{"formula": "AgPt2BiO4", "sg": "I4/mmm", "xc": "MACE-MPA-0 (machine-learned potential)", "unit cell volume [Å³]": 222.2, "number of formula units Z": 2}